Computed values

With r²SCAN, we obtain for Hf3CSe3 [No. 11] an average Bader volume of Hf of 13.0 Å3, an average Bader volume of C of 15.5 Å3 and an average Bader volume of Se of 27.2 Å3.

With HSE, we obtain for HfS [I41md] a calculated band-gap energy of 0.32 eV.

Calculations on IrRh2RuLa6 [No. 146] with r²SCAN yield a calculated energy gap including spin-orbit interaction of 0.00 eV.

With r²SCAN, we obtain for Ca4GeSb [No. 15] a density of states at the Fermi level with spin-orbit coupling of 0.20 per eV per atom.

With r²SCAN, we obtain for PdPt6Cu [Fm-3m] a partial DOS of Pd 4d states at EF per eV and Pd atom of 1.55, a partial DOS of Pt 5d states at EF per eV and Pt atom of 1.20 and a partial DOS of Cu 3d states at EF per eV and Cu atom of 0.15.

Calculations on Ir5RhTi2 [No. 55] with r²SCAN yield a number of 3d electrons per titanium atom in filled states of 2.8, a barycentre of the filled part of the Ti 3d band referenced to the Fermi energy of -2.55 eV, a number of 4d electrons per rhodium atom in filled states of 8.2, a barycentre of the filled part of the Rh 4d band referenced to the Fermi energy of -2.93 eV, a number of 5d electrons per iridium atom in filled states of 7.9 and a barycentre of the filled part of the Ir 5d band referenced to the Fermi energy of -3.28 eV.

With r2SCAN and r2SCAN+rVV10, we obtain for tetragonal silver cadmium iodide [No. 121] a largest electro-optic tensor element rij of 6.00 pm/V, a maximum n³r of 57.4 pm/V and a max. EO figure of merit n³r/εr (εr parallel to the field) of 9.01 pm/V.

Calculations on Ac2GeCl2 [No. 164] (at 300 K) with r2SCAN+rVV10 yield a frequency at which the normalised accumulated lattice thermal conductivity reaches 50% of 35 cm-1 and a frequency at which the normalised accumulated lattice thermal conductivity reaches 90% of 93 cm-1.

Calculations on AuCuV6 [No. 200] with r2SCAN+rVV10 (remark: doubtful) yield a net magnetic moment μ of 0.33 μ_B/atom.

Calculations on V3Ge(110)/Si2N2O(110) with r2SCAN+rVV10 yield a shortest interfacial contact distance of 1.81 Å and an interface dipole barrier of -0.72 eV.

Calculations on Th2NaB3N6 [No. 15] with GGA-PBEsol yield a net magnetic moment μ of 0.00 μ_B/atom.

With GGA-PBEsol, we obtain for BaCl4 [No. 2] a polycrystalline transverse sound velocity of 1.554 km/s and a Debye temperature ΘD from the average sound velocity of 170.9 K.

With HSE, we obtain for Na2ThSnTe4 [P2/m] a calculated band-gap energy of 1.14 eV.

Calculations on Ga2InNi3 [No. 191] with r²SCAN yield a NN Ni–Ga separation of 2.45 Å and a NN Ni–In separation of 2.56 Å.

With r²SCAN, we obtain for the Y 3d XPS peak of Y4C7 [No. 14] (reference: yttrium, in space group 194) a binding energy EB (EF = 0) of 155.84 eV, a BE shift of 0.04 eV, an initial-state CLS of -0.89 eV and a core-hole screening contribution to the binding energy shift of 0.93 eV.

With r2SCAN+rVV10 with HSE06 band edges, we obtain for a PtS2/BiBrTe heterobilayer (remark: this method failed a lab check: barrier for holes) a valence band offset Ev(BiBrTe) − Ev(PtS2) of 0.899 eV.

With r²SCAN, we obtain for CrZrAs [No. 189] a magnitude of e²qQ/h at the Cr site of 3.90 MHz and a highest nuclear quadrupole resonance frequency of chromium of 1.96 MHz.

Calculations on Ba3Ce2UP6 [C2/m] with HSE yield a calculated band-gap energy of 0.00 eV.

With r2SCAN shifted to the HSE06 gap, we obtain for Zn4CsAs3 [No. 123] a calculated onset–gap separation (E_onset − E_gap) of 1.18 eV, an optical absorption edge at 10 μm⁻¹ (direct transitions only) of 2.73 eV, a direct absorption coefficient at 589 nm of 3.3 per μm and a theoretical maximum power conversion efficiency of a 0.5 μm thick solar cell from direct absorption of 8.4 %.

With SevenNet-0 (machine-learned potential), we obtain for CuRu2Co [No. 123] (remark: without LO-TO splitting) a highest-frequency Γ mode without LO–TO splitting of 235 cm-1.

With r2SCAN+rVV10, we obtain for Rb2LiAlAs2 [Ibam] an EFG tensor eigenvalue Vzz for Rb of -1.37 ×10²¹ V/m², an EFG asymmetry parameter η at the Rb site of 0.00, a magnitude of e²qQ/h at the Rb site of 4.42 MHz, a highest nuclear quadrupole resonance frequency of rubidium of 2.21 MHz, an EFG tensor eigenvalue Vzz for Li of 0.12 ×10²¹ V/m² and an EFG asymmetry parameter η at the Li site of 0.13.

Calculations on cubic N2O4 [Im-3] with r²SCAN yield a r²SCAN energy gap without spin-orbit interaction of 3.13 eV.

Calculations on ordered LiSn0.5Si0.5S2 [No. 121] with r²SCAN yield an ε∞ (r2SCAN) of 7.47.

Calculations on PdZn2Tl3F9 [No. 164] with r2SCAN shifted to the HSE06 gap yield a static index of refraction (electronic only) of 1.83, an ε_inf of 3.35, a real part of the complex refractive index at 589 nm of 1.87, an optical birefringence (λ → ∞) of 0.011, a birefringence at a wavelength of 589 nm of 0.018 and an Abbe coefficient of 28.